{"formula": "Cs2MgTe6U2", "sg": "No. 12", "xc": "r2SCAN+rVV10", "U spin moment magnitude (with SOC) [μ_B]": 2.06, "spin contribution to the total magnetic moment with SOC [μB per formula unit]": 3.83}
{"formula": "CoCrF6Tl", "sg": "No. 8", "xc": "r2SCAN+U", "Co spin moment magnitude (with SOC) [μ_B]": 2.64, "Cr spin moment magnitude (with SOC) [μ_B]": 2.38}
{"formula": "WFe2B4", "sg": "Immm", "xc": "DFT-r2SCAN", "Fe spin moment magnitude (with SOC) [μ_B]": 1.83}
{"formula": "MoNi4Pt3", "sg": "No. 139", "xc": "DFT-r2SCAN", "Ni spin moment magnitude (with SOC) [μ_B]": 0.30}
{"formula": "Cu4MnPt4", "sg": "No. 139", "xc": "DFT-r2SCAN", "Mn spin moment magnitude (with SOC) [μ_B]": 3.90, "spin contribution to the total magnetic moment with SOC [μB per formula unit]": 4.74}
{"formula": "Fe5O24P6W", "sg": "No. 1", "xc": "r2SCAN+U", "W spin moment magnitude (with SOC) [μ_B]": 0.42, "spin contribution to the total magnetic moment with SOC [μB per formula unit]": 12.04}
{"formula": "Al2Au5Mn", "sg": "No. 55", "xc": "DFT-r2SCAN", "Mn spin moment magnitude (with SOC) [μ_B]": 4.06}
{"formula": "V4Pt5Zn", "sg": "P4/mmm", "xc": "DFT-r2SCAN", "V spin moment magnitude (with SOC) [μ_B]": 1.16}